r²SCAN predicts that thallium barium selenide (Tl2BaSe2) (space group R-3m, No. 166) has a magnetic moment per formula unit of 0.00 μB.

HSE06+D3 predicts that RhB (space group F-43m) has a total magnetic moment of 0.00 μB/formula unit.